| Formula | Symmetry | Functional | Result |
|---|---|---|---|
| NbN | I4_1md, no. 109 | DFT-LDA | cell volume V 83.07 Å³; number of atoms in the cell 8 |
| Mg2CdZnO4 | P4/mmm, no. 123 | DFT (PBEsol) | unit-cell volume 85.23 Å³; number of formula units Z 1 |
| NbWMo2Ge4Si4 | P1 | SevenNet-l3i5 (machine-learned potential) | unit cell volume (12 atoms) 176.7 Å³; volume per atom 14.73 Å³ |
| WAl5 | P6_322, no. 182 | MACE-MPA-0 (machine-learned potential) | unit cell volume 181.3 Å³; number of atoms in the cell 12; volume per atom 15.11 Å³ |